Simulation summary

Formula  Symmetry  Method  μ_eff (free f ion, 300 K) [Bohr magnetons]
monoclinic Sm4AsS3  C2/m  the free ion's multiplets  1.6